First-principles data

1. Sc2Mg3Ag2Au in P-4m2, tetragonal: r2SCAN absorptive part of the interband relative permittivity at 0.5 eV 95, absorptive part of the interband relative permittivity at 0.75 eV 51, absorptive part of the interband relative permittivity at 1 eV 25, absorptive part of the interband relative permittivity at 1.25 eV 18, absorptive part of the interband relative permittivity at 1.5 eV 11, absorptive part of the interband relative permittivity at 2 eV 11